DFT results

[HSE06 + spin-orbit coupling] BaGa2Se4 in Cccm, electron carriers: thermoelectric power at 600 K and a carrier density of 1e+18 cm⁻³ = -456 μV K⁻¹, thermoelectric power at 600 K and a carrier density of 1e+19 cm⁻³ = -263 μV K⁻¹, thermoelectric power at 600 K and a carrier density of 1e+20 cm⁻³ = -109 μV K⁻¹
[HSE06 + spin-orbit coupling] HgAs2O6 in P-31m, holes: thermoelectric power at 900 K and a carrier density of 1e+18 cm⁻³ = 825 μV K⁻¹, thermoelectric power at 900 K and a carrier density of 1e+19 cm⁻³ = 627 μV K⁻¹, thermoelectric power at 900 K and a carrier density of 1e+20 cm⁻³ = 428 μV K⁻¹, thermoelectric power at 900 K and a carrier density of 1e+21 cm⁻³ = 229 μV K⁻¹